DFT results

compound & space group & method & result \\
\hline
Sc$_3$Si$_2$Cl & P$\bar{3}$m1, trigonal & PBEsol & unit cell volume 118.3 Å³; number of formula units Z 1 \\
Al$_2$IrOs & Fm$\bar{3}$m, cubic & PBEsol & unit cell volume (16 atoms) 213.4 Å³; volume per atom 13.34 Å³ \\